We ran DFT-r2SCAN on RbBiF6 in R-3 and found that its volume of the conventional unit cell (hexagonal axes) is 401.6 Å³, its number of atoms in the cell is 24 and its volume per atom is 16.73 Å³.